First-principles data

Calculations on Bi2TeS2 (P321) (scheme: MBD-FI, parts: layers) with the tool for HSE06 with many-body dispersion yield an exfoliation energy (HSE06, no vdW correction) of -1.7 meV Å⁻².

Calculations on Sn3S4 (C2/m) (scheme: MBD-FI, parts: layers) with HSE06 without dispersion (on r2SCAN+rVV10's structures) yield an exfoliation energy (HSE06, no vdW correction) of 6.3 meV Å⁻².

With HSE06 without dispersion (on r2SCAN+rVV10's structures), we obtain for BiSnO2Cl (I4mm) (scheme: MBD-FI, parts: layers) an exfoliation energy (HSE06, no vdW correction) of 5.3 meV Å⁻².